Formula, Symmetry, Theory, Cell volume (Z = 4) [Å³]
Cs2KMnAs2, Ibam, r2SCAN+rVV10, 818.6